DFT results

TlCuPaSe3 in Cmcm
functional: r2SCAN+rVV10 shifted to the HSE06 gap
calculated onset energy in excess of the band gap E$_{g}$: 0.14 eV
direct absorption onset at α = 10 μm⁻¹: 3.84 eV
589 nm absorption coefficient due to k-conserving transitions: 0.00 per μm
ideal solar cell efficiency for a 0.5 μm thick absorber with direct absorption only: 14.8 %

francium bismuth telluride FrBiTe$_{2}$ in R$\bar{3}$m, #166
functional: r2SCAN+rVV10 shifted to the HSE06 gap
calculated onset energy in excess of the band gap E$_{g}$: 0.30 eV
direct absorption onset at α = 10 μm⁻¹: 2.08 eV
589 nm absorption coefficient due to k-conserving transitions: 12 per μm
ideal solar cell efficiency for a 0.5 μm thick absorber with direct absorption only: 21.1 %

cesium potassium lead arsenide CsKPb$_{2}$As$_{2}$ in P3m1, #156
functional: r2SCAN+rVV10 shifted to the HSE06 gap
calculated onset energy in excess of the band gap E$_{g}$: 0.18 eV
direct absorption onset at α = 10 μm⁻¹: 1.69 eV
589 nm absorption coefficient due to k-conserving transitions: 23 per μm
ideal solar cell efficiency for a 0.5 μm thick absorber with direct absorption only: 19.7 %

SrCd2As2 in P-3m1
functional: r2SCAN+rVV10 shifted to the HSE06 gap
calculated onset energy in excess of the band gap E$_{g}$: 0.07 eV
direct absorption onset at α = 10 μm⁻¹: 2.06 eV
589 nm absorption coefficient due to k-conserving transitions: 11 per μm
ideal solar cell efficiency for a 0.5 μm thick absorber with direct absorption only: 28.3 %

F$_{5}$Na$_{4}$O$_{2}$ in C2/m, #12
functional: r2SCAN shifted to the HSE06 gap
calculated onset energy in excess of the band gap E$_{g}$: 0.22 eV
direct absorption onset at α = 10 μm⁻¹: 2.83 eV
589 nm absorption coefficient due to k-conserving transitions: 0.060 per μm
ideal solar cell efficiency for a 0.5 μm thick absorber with direct absorption only: 11.7 %

niobium iridium selenide NbIrSe$_{4}$ in Pmn2$_{1}$, #31
functional: r2SCAN+rVV10 shifted to the HSE06 gap
calculated onset energy in excess of the band gap E$_{g}$: 0.05 eV
direct absorption onset at α = 10 μm⁻¹: 0.77 eV
589 nm absorption coefficient due to k-conserving transitions: 15 per μm
ideal solar cell efficiency for a 0.5 μm thick absorber with direct absorption only: 15.6 %

Ag$_{3}$SbSe$_{4}$ in Pmn2$_{1}$, #31
functional: r2SCAN+rVV10 shifted to the HSE06 gap
calculated onset energy in excess of the band gap E$_{g}$: 0.06 eV
589 nm absorption coefficient due to k-conserving transitions: 21 per μm
ideal solar cell efficiency for a 0.5 μm thick absorber with direct absorption only: 26.4 %

FeGaO$_{6}$Sb in C2/c, #15
functional: r2SCAN+U shifted to the HSE06 gap
calculated onset energy in excess of the band gap E$_{g}$: 0.24 eV
direct absorption onset at α = 10 μm⁻¹: 1.97 eV
ideal solar cell efficiency for a 0.5 μm thick absorber with direct absorption only: 22.2 %

BaMnO$_{2}$Se in Cmcm, #63
functional: r2SCAN shifted to the HSE06 gap
calculated onset energy in excess of the band gap E$_{g}$: 0.09 eV
direct absorption onset at α = 10 μm⁻¹: 2.92 eV
589 nm absorption coefficient due to k-conserving transitions: 4.4 per μm
ideal solar cell efficiency for a 0.5 μm thick absorber with direct absorption only: 28.0 %

magnesium cobalt chromium oxide Mg$_{30}$CoCrO$_{32}$ in P4/mmm, #123
functional: r2SCAN+U shifted to the HSE06 gap
calculated onset energy in excess of the band gap E$_{g}$: 0.82 eV
direct absorption onset at α = 10 μm⁻¹: 2.94 eV
589 nm absorption coefficient due to k-conserving transitions: 0.00 per μm
ideal solar cell efficiency for a 0.5 μm thick absorber with direct absorption only: 3.6 %

indium neptunium chloride In$_{3}$NpCl$_{7}$ in Cm, #8
functional: r2SCAN+rVV10 shifted to the HSE06 gap
calculated onset energy in excess of the band gap E$_{g}$: 0.08 eV
direct absorption onset at α = 10 μm⁻¹: 2.16 eV
589 nm absorption coefficient due to k-conserving transitions: 6.0 per μm
ideal solar cell efficiency for a 0.5 μm thick absorber with direct absorption only: 27.3 %

potassium silver platinum fluoride KAg$_{2}$PtF$_{8}$ in P$\bar{1}$, #2
functional: r2SCAN shifted to the HSE06 gap
calculated onset energy in excess of the band gap E$_{g}$: 0.03 eV
direct absorption onset at α = 10 μm⁻¹: 1.36 eV
ideal solar cell efficiency for a 0.5 μm thick absorber with direct absorption only: 28.7 %